DFT results

1. Ti$_{4}$Pd$_{5}$Ag (P4/mmm): r²SCAN E above hull 47 meV per atom, cohesive energy 4.69 eV per atom, DOS(E$_{F}$) 0.83 per eV per atom, band-structure Sommerfeld coefficient γ$_{band}$ 19.6 mJ/(mol K²), D$_{calc}$ 8.85 g/cm^3
2. Ti$_{3}$VRu$_{4}$ (Pmmm): r²SCAN E above hull 11 meV per atom, cohesive energy 6.19 eV per atom, DOS(E$_{F}$) 0.35 per eV per atom, band-structure Sommerfeld coefficient γ$_{band}$ 6.56 mJ/(mol K²), D$_{calc}$ 8.78 g/cm^3